First-principles data

At the r²SCAN+U level, monoclinic CoCuO5P (C2/c, #15) shows a volume of the unit cell (32 atoms) of 344.6 Å³.
According to r2SCAN, tetragonal Ag9Al2Ca (I41/amd, #141) has a conventional cell volume (48 atoms) of 896.6 Å³.